Computed values

We ran r²SCAN+rVV10 on BaGe6 (R-3m, rhombohedral) and found that its cell volume (hexagonal axes, 21 atoms) is 521.4 Å³ and its volume per atom is 24.83 Å³.
When K2CeCuAgS4 (Cm, monoclinic) is calculated with GGA-PBEsol, the cell volume (Z = 2) is 409.5 Å³.